Computed values

compound, space group, theory, result
Ba4 Cu1 In1 S6, #14, r²SCAN+rVV10, average net Bader charge per Ba atom 1.47 e; average net Bader charge per Cu atom 0.40 e; average net Bader charge per In atom 1.23 e; average net Bader charge per S atom -1.25 e
Zr2Pt4AlSi3, P-4m2, r2SCAN, average net Bader charge per Zr atom 1.76 e; average net Bader charge per Pt atom -1.96 e; average net Bader charge per Al atom 2.17 e; average net Bader charge per Si atom 0.72 e
Ac1 K1 S4 Ti1, #11, r²SCAN+rVV10, average net Bader charge per K atom 0.85 e; average net Bader charge per Ac atom 2.09 e; average net Bader charge per Ti atom 1.77 e; average net Bader charge per S atom -1.18 e
Co3 Ni1 Sb12, #148, r2SCAN, average net Bader charge per Co atom -0.23 e; average net Bader charge per Ni atom -0.26 e; average net Bader charge per Sb atom 0.08 e
La4 Se1 Sn1 Te2, #10, r²SCAN+rVV10, average net Bader charge per La atom 1.53 e; average net Bader charge per Sn atom -1.83 e; average net Bader charge per Te atom -1.39 e; average net Bader charge per Se atom -1.50 e
Ag1 Cu1 Ga1 Sc1, #216, r2SCAN, average net Bader charge per Sc atom 1.53 e; average net Bader charge per Cu atom -0.56 e; average net Bader charge per Ag atom -0.77 e; average net Bader charge per Ga atom -0.20 e
Pr3 Rh4 Sn13, #223, r2SCAN, average net Bader charge per Pr atom 1.49 e; average net Bader charge per Rh atom -1.03 e; average net Bader charge per Sn atom -0.03 e
B2 Ir5 Mg2 Nb1, #127, r2SCAN, average net Bader charge per Mg atom 1.67 e; average net Bader charge per Nb atom 1.46 e; average net Bader charge per Ir atom -1.00 e; average net Bader charge per B atom 0.11 e